DFT results

TiVO4 in P2_12_12_1; MACE-MPA-0 (machine-learned potential); mean atomic volume 11.0 Å^3/atom
MgBeSn2As4 in I-4; r2SCAN+rVV10; stiffness matrix element C16 -1.0 GPa
BaZnOSe in Cmcm, electrons in the conduction band; HSE06+SOC; highest power factor normalised by the relaxation time at 300 K 5.1 ×10¹⁰ W/(m K² s); highest power factor normalised by the relaxation time at 600 K 15 ×10¹⁰ W/(m K² s); highest power factor normalised by the relaxation time at 900 K 26 ×10¹⁰ W/(m K² s)
SrPbCdO2Br2 in Cm, evaluated at temperature T = 300 K; r²SCAN; median mean free path of heat carriers 11 nm; median phonon group velocity (heat-carrying modes) 1.6 km s⁻¹; τ_median of heat-conducting phonons 7.0 ps
Mg3AgAu in Pm-3m; r²SCAN; first-neighbor distance r(Mg–Au) 2.80 Å; first-neighbor distance r(Mg–Ag) 2.91 Å; shortest Mg–Mg distance 3.01 Å
VIr2Rh in P4/mmm; RPA@r2SCAN; mixing energy relative to VIr3 and VRh3 in the Pm-3m structure -7.163 meV per atom
Sr2ScO3Cl in P4/nmm, -1.5% uniaxial strain parallel to [110]; GGA-PBEsol; minimum optical phonon frequency ω_min at the Γ point (imaginary modes negative) 48.88 cm^-1; direction-averaged optical dielectric constant 3.921; polarization-averaged long-wavelength refractive index 1.980
NiAl(110) contact to ML α-In2Se3 (tetrahedral In down); r2SCAN+rVV10; unrelaxed work of adhesion 0.350 J m-2; interfacial separation d_int 3.18 Å; contact work function 4.878 eV; ΔE_vac on adding the sheet 0.983 eV
NiTi3S6 in R-3, neutral titanium vacancy (V_Ti), 3b position, fractional coordinates (0, 0, 0.5), titanium-rich conditions; r²SCAN; defect formation energy without geometry optimisation 5.06 eV
HfRh2Ga in I4/mmm; GGA-PBEsol (remark: without LO-TO splitting); highest optical phonon frequency at Γ 197 cm^-1
La2PdPtSn4 in Pm; r²SCAN; stiffness matrix element C46 5.4 GPa
full-Heusler MnCo2Sn, -1.5% uniaxial strain parallel to [110]; OFR2; density of states N(E) averaged over approximately E_F ± 0.2 eV 0.354 states/eV per atom; mean magnitude of the group velocity on the Fermi surface 5.169 10⁵ m/s; spin polarization P close to the Fermi level 70.19 %; maximum site-projected spin moment 3.253 μB; vs expt.: unstrained MnCo2Sn (L2_1, Fm-3m): ordered moment 3.6 μB (for Mn)
LaTiNO2 in Pmma; GGA-PBEsol; computed direct gap E_g,dir 0.725 eV
Ta2Ni3S8 in Pbam, tantalum vacancy (V_Ta); r2SCAN with HSE06 band edges (remark: further charges may be stable); zero-phonon line for hole capture in charge state -1 0.83 eV; d_FC (hole capture, initial charge state -1) 0.05 eV; vertical emission energy for radiative hole capture by the -1 state 0.78 eV; free-to-bound emission linewidth at 300 K (hole capture in charge state -1) 0.12 eV
CaYSi4 in Immm; r²SCAN; imaginary dielectric function ε_2 (interband only) at 3 eV 9.3; imaginary dielectric function ε_2 (interband only) at 5 eV 9.2
La2AuZn4Al3 in P-4m2; r²SCAN; real part of the dielectric function at 633 nm -3.2; Im(ε) at 633 nm 22
SiO2(110) surface in I-43m, top layer a half layer of O, then 2 Si; r²SCAN; surface energy γ 1.52 J m-2; vs expt.: SiO2 (phase not stated): mean surface energy 0.287 J/m²
B2S3 in Cc; r2SCAN shifted to the HSE06 gap; direct absorption edge (α = 1 μm⁻¹) 3.33 eV; computed absorption onset energy minus bandgap 0.31 eV; direct absorption edge (α = 10 μm⁻¹) 4.06 eV; α_dir(589 nm) 0.00 per μm; photovoltaic efficiency limit of a 0.5 μm film from direct optical transitions 1.8 %
BaPd4In2Sn in R-3m; r²SCAN; average Ba Bader charge 1.27 e; average Pd Bader charge -0.70 e; average In Bader charge 0.42 e; average Sn Bader charge 0.67 e
EuAg2InS4 in I-42m; r²SCAN; first-neighbor distance r(In–S) 2.48 Å; first-neighbor distance r(Ag–S) 2.54 Å; first-neighbor distance r(Eu–S) 2.98 Å
BiCuIrO6 in Pc; r²SCAN; first-neighbor distance r(Ir–O) 1.89 Å; first-neighbor distance r(Cu–O) 1.98 Å; first-neighbor distance r(Bi–O) 2.10 Å
CaBi4S7 in Cm; HSE; computed direct gap E_g^dir 1.71 eV; computed E_gap with SO coupling 1.00 eV; computed min. direct gap (incl. SOC) 1.05 eV
LaGa3Te6 in C2/c; r2SCAN+rVV10; calculated density 5.67 g/cm³; ΔE vs. competing phases 32 meV per atom; atomization energy per atom 3.57 eV per atom
Ba2As2S5 in Pca2_1; r2SCAN+rVV10; first-neighbor distance r(As–S) 2.20 Å; first-neighbor distance r(Ba–S) 3.13 Å